According to r2SCAN+U, CuRuTaO6 (Pc) has a V_zz at the Cu nucleus of 23.4 ×10²¹ V/m², an asymmetry parameter η of the Cu EFG tensor of 0.02, a Cu quadrupolar coupling magnitude of 125 MHz, a highest-frequency Cu NQR line of 62.3 MHz, a V_zz at the Ru nucleus of -3.12 ×10²¹ V/m² and an asymmetry parameter η of the Ru EFG tensor of 0.26.
According to DFT (r2SCAN), SrAlSi (P63/mmc) has a V_zz at the Al nucleus of 0.63 ×10²¹ V/m², an asymmetry parameter η of the Al EFG tensor of 0.00, an Al quadrupolar coupling magnitude of 2.25 MHz, a highest-frequency Al NQR line of 0.675 MHz, a V_zz at the Si nucleus of 0.35 ×10²¹ V/m² and an asymmetry parameter η of the Si EFG tensor of 0.00.
According to DFT (r2SCAN), La2ZnScSe5 (Cmc21) has a V_zz at the Zn nucleus of 6.01 ×10²¹ V/m², an asymmetry parameter η of the Zn EFG tensor of 0.10, a Zn quadrupolar coupling magnitude of 17.7 MHz, a highest-frequency Zn NQR line of 5.31 MHz, a V_zz at the Sc nucleus of 0.46 ×10²¹ V/m² and an asymmetry parameter η of the Sc EFG tensor of 0.99.
According to r2SCAN+rVV10, CaLa2YTe4 (P2/m) has a V_zz at the Ca nucleus of 0.04 ×10²¹ V/m², a V_zz at the Y nucleus of -0.53 ×10²¹ V/m² and an asymmetry parameter η of the Y EFG tensor of 0.04.
According to r2SCAN+U, CsCdMoF6 (Imma) has a V_zz at the Cs nucleus of -0.034 ×10²¹ V/m², an asymmetry parameter η of the Cs EFG tensor of 0.59, a Cs quadrupolar coupling magnitude of 0.0028 MHz, a highest-frequency Cs NQR line of 0.0006 MHz, a V_zz at the Cd nucleus of -6.65 ×10²¹ V/m² and an asymmetry parameter η of the Cd EFG tensor of 0.99.
At the DFT (r2SCAN) level, Hf4CuP (P4/mcc) shows a V_zz at the Hf nucleus of 7.74 ×10²¹ V/m², an asymmetry parameter η of the Hf EFG tensor of 0.68, a Hf quadrupolar coupling magnitude of 631 MHz, a highest-frequency Hf NQR line of 129 MHz, a V_zz at the Cu nucleus of 3.92 ×10²¹ V/m² and an asymmetry parameter η of the Cu EFG tensor of 0.00.
At the r2SCAN+rVV10 level, Rb3YPu2S6 (C2/m) shows a V_zz at the Y nucleus of 2.28 ×10²¹ V/m² and an asymmetry parameter η of the Y EFG tensor of 0.03.
At the DFT (r2SCAN) level, cubic gadolinium orthoaluminate shows a V_zz at the Gd nucleus of 0.00 ×10²¹ V/m², a V_zz at the Al nucleus of 0.00 ×10²¹ V/m², a V_zz at the O nucleus of 0.094 ×10²¹ V/m², an asymmetry parameter η of the O EFG tensor of 0.00, an O quadrupolar coupling magnitude of 0.058 MHz and a highest-frequency O NQR line of 0.017 MHz.